Computed values

Rb₂Pm₂PaSe₆ (C2/m) by r²SCAN+rVV10 => n-type DOS effective mass 1.5 m₀, N_c at room temperature 4.4e+19 cm⁻³, energy of the next same-spin conduction band above the lowest conduction band 0.01 eV, energy separation to the opposite-spin conduction band minimum 0.08 eV, density-of-states mass m_d* for holes 12 m₀, valence-band effective DOS at room temperature 1e+21 cm⁻³
AgCd₂GaTe₄ (I-42m), at 300 kelvin by r²SCAN+rVV10 => frequency below which phonons contribute 50% of κ_L in 100 nm grains 29 cm^-1, frequency below which phonons contribute 90% of κ_L in 100 nm grains 78 cm^-1
Zr₂Al₂O₇ glass, carbon in an interstitial position, site-to-site average by HSE06 (remark: this method missed its lab check; a learned potential made the glass) => vertical trap level above the valence band edge for q = -4 → -3 2.53 eV, vertical CTL (-4 → -3) depth from the CBM 2.74 eV
Ag₄Zn₂Si₂Se₃S₅ (P1), +3% axial strain in the [100] direction by r²SCAN+SOC => calculated smallest valence-to-conduction band gap at the same k-point 1.867 eV
MgScAlHfN₄ (P2/m) by PBEsol => average volume per atom 10.3 A^3/atom
PbZn₃Te₄ (I-42m) by PBEsol => electron band mass 0.20 m₀
SmMnSi (P4/nmm) by r2SCAN => g(E_F) 0.27 per eV per atom
Ga₂TeSe₂(1 0 3) surface (I4₁md) by r²SCAN+rVV10 => γ_surf 0.64 J m⁻²
NaCuO₂ (C2/m) by r2SCAN => n-type DOS effective mass 2.0 m₀, N_c at room temperature 7.3e+19 cm⁻³, hole effective mass m_h* 3.1 m₀, density-of-states mass m_d* for holes 5.5 m₀, valence-band effective DOS at room temperature 3.2e+20 cm⁻³, ΔE(VB1–VB2) 0.88 eV
Ni8Zn2Sn (C2/m) by r2SCAN => elastic constant C44 104 GPa, elastic constant C55 43.9 GPa, elastic constant C66 103 GPa, elastic constant C15 -23.1 GPa, elastic constant C25 -1.5 GPa, elastic constant C35 22.4 GPa
P-4m2 InGaAs2(001) [zincblende (100)] on Pbcm CaNb2O4(100) by r²SCAN+rVV10 => shortest interfacial contact distance 2.67 Å
CaZn₂As₂(0001) (P-3m1) covered by MgO₂H₂(0001) (P-3m1) by r²SCAN+rVV10 with HSE06 band edges => valence band lineup (MgO₂H₂ measured from CaZn₂As₂) -2.00 eV, conduction band lineup (MgO₂H₂ measured from CaZn₂As₂) 3.33 eV
Ti₉In₂Ga (P4/mmm) by r2SCAN => magnitude of e²qQ/h at the Ga site 1.45 MHz, highest Ga NQR frequency 0.726 MHz
CsTl₂AgI₄ (Cmcm) by r²SCAN+rVV10 => hull distance 33 meV atom⁻¹, cohesive energy 2.67 eV atom⁻¹, crystallographic density D_x 5.61 g cm⁻³, E_form (SOC) -0.811 eV atom⁻¹
KMnPuSe₃ (Cmcm) by r²SCAN+rVV10 => hull distance 20 meV atom⁻¹, cohesive energy 4.21 eV atom⁻¹, crystallographic density D_x 5.63 g cm⁻³, E_form (SOC) -1.500 eV atom⁻¹
C16H14F3NO3 (P-1) by r²SCAN+rVV10 => electron m* (∥ a) 1.3 m₀
SrScAs (I4/mmm) by r²SCAN+rVV10 => volume-normalized absorption cross section of a small nanosphere in water (400–700 nm) 9.5 μm²/μm³, volume-normalized absorption cross section of a small nanosphere in water (700–1350 nm) 9.5 μm²/μm³
BaIn₂Se₄ (Fddd), barium-site lanthanum, 8a site (0.12, 0.12, 0.12), most favorable growth conditions for the defect by r²SCAN+rVV10 with HSE06 band edges (remark: further charges may be stable) => formation energy (charge +1, Fermi level at VBM) -1.43 eV, formation energy (charge -1, Fermi level at VBM) 3.69 eV
Ra2HOAt (C2/m) by r²SCAN+rVV10 shifted to the HSE06 gap => direct optical absorption onset E_onset at 1 μm⁻¹ 3.91 eV, calculated absorption onset energy minus bandgap 0.29 eV, direct optical absorption onset E_onset at 10 μm⁻¹ 4.16 eV, coefficient of direct absorption for 589 nm light 0.00 per μm, limiting efficiency of a 0.5-micrometre-thick solar cell based on the direct absorption spectrum 0.2 %
Mg₂ZrPd₂ (Cmmm) by r2SCAN => reflectance at a wavelength of 450 nm 51 %, reflectance at a wavelength of 550 nm 55 %, reflectance at a wavelength of 633 nm 59 %, reflectance at a wavelength of 650 nm 63 %
α-Sr₃(PO₄)₂ (R-3m) by r²SCAN+rVV10 => crystallographic density D_x 4.59 g cm⁻³, energy relative to competing phases -63 meV atom⁻¹, cohesive energy 5.97 eV atom⁻¹; vs lab value: density = 4.53 g/cm³ (trigonal)
Ga2Te5 (Cmc21), electrons by HSE06 with spin–orbit coupling => largest ratio of power factor to scattering time at room temperature 15 ×10¹⁰ W/(m K² s), largest ratio of power factor to scattering time at 600 K 26 ×10¹⁰ W/(m K² s), largest ratio of power factor to scattering time at 900 K 34 ×10¹⁰ W/(m K² s)
LaMnRuGe₂ (I-4m2) by r2SCAN => shortest Mn–Ge bond length 2.49 Å, shortest Ru–Ge bond length 2.49 Å, shortest La–Ge bond length 3.23 Å
Fe₂SbSe₃ (Pm) by r2SCAN => d ln M/d ln V 1.31, bulk modulus B 50.5 GPa